First-principles data

## AlBN2 (P-4m2), +4.5% biaxial strain in the (001) plane
GW (G0W0@PBE) results
computed minimum direct band gap: 4.069 eV

## Zr2AsTe2 (R-3m)
PBEsol results
resistivity of a square wire of width 8 nm at 300 K: 50.5 μΩ-cm